Al1 B1 N2 (I-42d) was studied in HSE, where its computed band gap equals 4.12 eV. RbMgN3O6 (R3) was studied in HSE, where its computed band gap equals 4.66 eV. Within r²SCAN, Hf1 In1 N1 Ti1 (P-3m1) is found to have a computed band gap of 0.00 eV. Within r²SCAN, Ca2 Fe1 O6 Rh1 (P-1) is found to have a computed band gap of 0.00 eV. Zr2Ti3C4N (Immm) was studied in SCAN+rVV10, where its computed band gap equals 0.00 eV. S2 Se1 Zn3 (Cc) was studied in G0W0 with spin-orbit coupling, where its computed band gap equals 3.32 eV. BaAg3As2 (C2/m) was studied in HSE, where its computed band gap equals 0.00 eV. Within r²SCAN, Cu1 Ni5 S8 (F-43m) is found to have a computed band gap of 0.00 eV. C13H11N3O2 (Cc) was studied in HSE, where its computed band gap equals 2.19 eV. A (010)-oriented film of La2 O1 S2 (about 8 Å thick, orientation given in the ordered crystal's axes, with selenium in place of the outermost sulfur) was studied in GGA-PBEsol, where its computed band gap equals 1.57 eV. Bi1 Rh2 Sb1 (P-6m2) was studied in GGA-PBEsol, where its computed band gap equals 0.00 eV. Within r2SCAN+SOC, Ba1 Ca1 F1 Sb1 (P4/nmm) (at the lattice parameters of BaCaAsF) is found to have a computed band gap of 1.17 eV. Within MN12-SX, N1 Zr3 (P6_322) (at the lattice parameters of Zr3O) is found to have a computed band gap of 0.00 eV. Within r2SCAN+rVV10, CaGaSb (Pnma) is found to have a computed band gap of 0.32 eV. Within r²SCAN, CaRuIn4 (Pmma) is found to have a computed band gap of 0.00 eV. magnesium hexafluorosilicate (MgSiF6) (R-3) was studied in r²SCAN, where its computed band gap equals 8.95 eV. RbY(SO4)2 (P-3) was studied in HSE, where its computed band gap equals 7.63 eV. Within HSE, B1 C1 Ni4 (P4/mmm) (at the lattice parameters of Ag4BC) is found to have a computed band gap of 0.00 eV. Fe13 Ni3 (Amm2) was studied in r²SCAN, where its computed band gap equals 0.00 eV. Ca1 O5 Ti2 (Cmcm) was studied in HSE, where its computed band gap equals 4.41 eV. La4 Na2 O1 S11 Ta2 (P1) was studied in HSE, where its computed band gap equals 2.25 eV. Within HSE, barium metasilicate (BaSiO3) (C2/c) is found to have a computed band gap of 6.28 eV. yttrium sulfide (Y2S3) (C2/c) was studied in HSE, where its computed band gap equals 2.67 eV. In experiments on Y2S3 (monoclinic, P21/m), the band gap is 2.58 eV. K1 Na1 O5 Si2 (P2_1/c) was studied in HSE, where its computed band gap equals 6.51 eV. Ca2As2Te (I4/mmm) was studied in HSE, where its computed band gap equals 0.00 eV. Within HSE, Nb1 Pt3 (I4/mmm) is found to have a computed band gap of 0.00 eV. Within r²SCAN, sodium barium orthovanadate (NaBaVO4) (Cmcm) is found to have a computed band gap of 3.80 eV. Sn2 Sr1 Zn2 (C2/m) was studied in r²SCAN, where its computed band gap equals 0.00 eV. Al4 As1 P1 Sb2 (Amm2) was studied in HSE, where its computed band gap equals 1.29 eV. Hf1 Mo4 Ta1 (Cmmm) was studied in HSE, where its computed band gap equals 0.00 eV. Br7 I3 Li2 O8 W4 (P-1) was studied in G0W0 with spin-orbit coupling, where its computed band gap equals 1.47 eV. A (100)-oriented film of Ag3 Au4 Pd1 (~10 Å slab cut parallel to {110} of the tetragonal parent structure, with Li occupying the outermost Ag sites) was studied in HISS, where its computed band gap equals 0.00 eV.